[r2SCAN] monoclinic RbCO2N5 (Cc, No. 9): depth of the self-trapped hole's level = 2.00 eV, hole self-trapping energy = 0.866 eV
[r2SCAN+rVV10] alpha-V2Zn2O7 (C2/c, No. 15): depth of the self-trapped hole's level = 0.54 eV, hole self-trapping energy = 0.106 eV
[r2SCAN] Sr3Ga3N5 (P-1): depth of the self-trapped hole's level = 0.48 eV, hole self-trapping energy = 0.083 eV
[r2SCAN] monoclinic YBaCl5 (C2/c, No. 15): depth of the self-trapped hole's level = 2.48 eV, hole self-trapping energy = 0.724 eV